| formula | symmetry | theory | minimum optical phonon frequency ω_min at the Γ point (imaginary modes negative) [1/cm] |
|---|---|---|---|
| YIn2AlN4 | I-4 | DFT-LDA | 135.1 |